Q: What does r²SCAN+D4 give for Cl₂O₇ (space group C2/c)?
A: The magnetic moment is 0.00 μB per formula unit.

Task: estimate the DFT-r2SCAN result for Ga₃AlO₆ (space group Cm).
Answer: net moment per formula unit 0.00 μB

Q: What does r²SCAN+rVV10 give for TlInPaCl₆ (space group P-31c)?
A: The total magnetic moment per formula unit is 1.00 μB.

Q: What does DFT-r2SCAN give for NaFe₃O₂N₂ (space group R-3m) (remark: the magnetic order is undecided)?
A: The total magnetic moment per formula unit is 0.00 μB.

Q: What does DFT-PBE give for Ta₂NbMoCo₈ (space group P3m1) (remark: another spin order may be lower)?
A: The magnetic moment is 5.61 μB/formula unit.

Task: estimate the r²SCAN+U+rVV10 result for Ni(O₂)Cl (space group P-1).
Answer: net moment 1.0 μB/formula unit

Task: estimate the DFT-PBEsol result for Sc₃CoAg₂ (space group P4/mmm).
Answer: net moment per formula unit 0.44 μB

Task: estimate the DFT-r2SCAN result for TmTl₇ (space group Fm-3m) (remark: 4f moments left out).
Answer: total magnetic moment per formula unit 0.00 μB

Q: What does DFT-r2SCAN give for Fe₁₂ZnN₄ (space group Im-3)?
A: The net moment per formula unit is 11.64 μB.

Task: estimate the HSEsol result for MgTe₃ (space group P2₁/m).
Answer: total magnetic moment per formula unit 0.00 μB

Q: What does DFT-r2SCAN give for HfMo₇ (space group C2/m)?
A: The magnetic moment per formula unit is 0.00 μB.

Q: What does rev-vdW-DF2 give for PtRhSe2IF (space group P-1)?
A: The total magnetic moment per formula unit is 0.00 μB.

Task: estimate the DFT-r2SCAN result for Fe₇Co₂ (space group P-3m1).
Answer: net magnetic moment 22.07 μB per formula unit

Task: estimate the r²SCAN0 result for thiospinel FeCr₂S₄.
Answer: total spin moment 2.00 μB per formula unit

Task: estimate the DFT-PBEsol result for Co₄PtNi₃ (space group R3m) (remark: another spin order may be lower).
Answer: magnetic moment 8.98 μB/formula unit

Task: estimate the WC result for FeNi₃Si₂ (space group P-3m1) (remark: other calculations of this phase find no net moment).
Answer: magnetic moment 1.00 μB per formula unit

Q: What does DFT-HSE06 give for CoZnTe₂ (space group P-4m2)?
A: The total spin moment is 0.00 μB/formula unit.

Task: estimate the optB86b-vdW result for Pb₂La₄I₃ (space group P-3m1).
Answer: total magnetic moment 0.00 μB/formula unit

Task: estimate the DFT-r2SCAN result for Y6Ge2SiS14 (space group P3).
Answer: magnetic moment 0.00 μB/formula unit

Task: estimate the r²SCAN+rVV10 result for Nd₅Te₇ (space group C2/m) (remark: 4f moments left out).
Answer: magnetic moment 0.00 μB per formula unit

Q: What does PBEsol+SOC give for IrNi₇ (space group Fm-3m)?
A: The magnetic moment per formula unit is 3.82 μB.

Task: estimate the DFT-r2SCAN result for Fe₃Rh (space group Pm-3m) (remark: not the ground state).
Answer: total magnetic moment 9.94 μB per formula unit

Q: What does PBE+D3 give for CoNb₂O₆ (space group Pbcn) (remark: D3 may have made this false)?
A: The net moment is 3.00 μB/formula unit.

Task: estimate the PW91 result for Sr2TiMnO6 (space group P4/mmm) (remark: not the ground state).
Answer: net magnetic moment 3.01 μB/formula unit